Calculated properties

Al$_4$N$_2$PAs in I$\bar{4}$, no. 82 by r2SCAN -> lowest optical phonon at the zone centre (negative if imaginary) 170.2 cm⁻¹, mean lattice thermal conductivity at 300 K 45.02 W/(m K), lattice thermal conductivity across the c axis at 300 K 46.82 W/(m K), lattice thermal conductivity along the c axis at 300 K 41.41 W/(m K), mean lattice thermal conductivity at 300 K with a single isotope of each element 45.02 W/(m K)
NbSe$_2$ in R$\bar{3}$m, no. 166 by r2SCAN+D3(BJ) -> lowest optical phonon at the zone centre (negative if imaginary) 144.4 cm⁻¹
MgRhSi in P$\bar{6}$2m, no. 189 by PET-MAD-S 1.6 (machine-learned potential) -> lowest optical phonon at the zone centre (negative if imaginary) 59.68 cm⁻¹
Rb$_2$HfCl$_4$Br$_2$ in I4/m, no. 87 by r2SCAN -> lowest optical phonon at the zone centre (negative if imaginary) 31.87 cm⁻¹, mean electronic relative permittivity 2.855, long-wavelength refractive index (mean over directions) 1.690, birefringence (extraordinary less ordinary index) 0.042
Pt$_5$Ag in P$\bar{6}$2m, no. 189 by SevenNet-l3i5 (machine-learned potential) -> lowest optical phonon at the zone centre (negative if imaginary) 61.55 cm⁻¹
MoMn$_2$Al in Fm$\bar{3}$m, no. 225 by PET-OMat-S (machine-learned potential) -> lowest optical phonon at the zone centre (negative if imaginary) 180.8 cm⁻¹
TlSiS$_3$ in P$\bar{3}$1m, no. 162 by PET-OMat-S+D3(BJ) (machine-learned potential) -> lowest optical phonon at the zone centre (negative if imaginary) 18.84 cm⁻¹
PtIr$_2$Cu$_3$ in P$\bar{6}$m2, no. 187, +2.25% biaxial strain in the (0001) plane, other dimensions held by MACE-MPA-0 (machine-learned potential) -> lowest optical phonon at the zone centre (negative if imaginary) 40.68 cm⁻¹
Cs$_2$Na$_2$Mg$_4$SbAs$_3$ in I4mm, no. 107, -1.2% biaxial strain in the (001) plane by PBEsol -> lowest optical phonon at the zone centre (negative if imaginary) 53.06 cm⁻¹
PtZnGe$_4$N$_4$ in P4$_2$/mcm, no. 132 by PBEsol -> lowest optical phonon at the zone centre (negative if imaginary) -92.38 cm⁻¹, mean electronic relative permittivity 5.105, long-wavelength refractive index (mean over directions) 2.259
SnGe$_2$O$_6$ in P$\bar{3}$1m, no. 162 by PBEsol -> lowest optical phonon at the zone centre (negative if imaginary) 164.6 cm⁻¹, mean electronic relative permittivity 4.640, long-wavelength refractive index (mean over directions) 2.154
Pt$_7$Ni$_2$ in P$\bar{3}$1m, no. 162 by PET-OMat-S (machine-learned potential) -> lowest optical phonon at the zone centre (negative if imaginary) 59.54 cm⁻¹
SrLaPt$_2$Sb$_2$ in P$\bar{3}$m1, no. 164 by SevenNet-l3i5 (machine-learned potential) -> lowest optical phonon at the zone centre (negative if imaginary) 39.21 cm⁻¹
Mg2IrPtCu4 in I4/mmm by PBEsol -> lowest optical phonon at the zone centre (negative if imaginary) 65.12 cm⁻¹
Cs$_2$ZnF$_4$ in I4/mmm, no. 139 by PET-MAD-S 1.6 (machine-learned potential) -> lowest optical phonon at the zone centre (negative if imaginary) 63.48 cm⁻¹, mean lattice thermal conductivity at 300 K 1.677 W/(m K), lattice thermal conductivity across the c axis at 300 K 2.076 W/(m K), lattice thermal conductivity along the c axis at 300 K 0.879 W/(m K), mean lattice thermal conductivity at 300 K with a single isotope of each element 1.678 W/(m K)
TiWVC$_3$ in P3m1, no. 156 by HSE06 -> lowest optical phonon at the zone centre (negative if imaginary) 110.4 cm⁻¹
YCu$_5$As in P4/mmm, no. 123 by MACE-MPA-0 (machine-learned potential) -> lowest optical phonon at the zone centre (negative if imaginary) -27.94 cm⁻¹
GaNbO4 in C2/m, +4.5% biaxial strain in the (010) plane by r2SCAN -> lowest optical phonon at the zone centre (negative if imaginary) 103.0 cm⁻¹
Mg2Cd2STe3 in Cm, at 1.5 GPa by PBEsol -> lowest optical phonon at the zone centre (negative if imaginary) 28.99 cm⁻¹
KBaSeBr in P4/mmm, no. 123 by PBEsol -> lowest optical phonon at the zone centre (negative if imaginary) 44.76 cm⁻¹, mean electronic relative permittivity 4.058, mean lattice thermal conductivity at 300 K 3.886 W/(m K), lattice thermal conductivity across the c axis at 300 K 4.116 W/(m K), lattice thermal conductivity along the c axis at 300 K 3.426 W/(m K), mean lattice thermal conductivity at 300 K with a single isotope of each element 3.934 W/(m K)
BaWSe3 in Pm-3m by PET-OMat-S (machine-learned potential) -> lowest optical phonon at the zone centre (negative if imaginary) -34.32 cm⁻¹
ZrSe$_2$Br$_2$ in C2/m, no. 12, -1.2% biaxial strain in the (001) plane by HSE06+D3 -> lowest optical phonon at the zone centre (negative if imaginary) 53.07 cm⁻¹
Cu$_2$MnSiSe$_2$Te$_2$ in Fmm2, no. 42 by PBEsol -> lowest optical phonon at the zone centre (negative if imaginary) 40.62 cm⁻¹
Al$_3$P$_2$As in I$\bar{4}$m2, no. 119, +1.5% biaxial strain in the (001) plane by PBEsol -> lowest optical phonon at the zone centre (negative if imaginary) 103.9 cm⁻¹, mean lattice thermal conductivity at 300 K 42.27 W/(m K), lattice thermal conductivity across the c axis at 300 K 48.56 W/(m K), mean lattice thermal conductivity at 300 K with a single isotope of each element 42.27 W/(m K)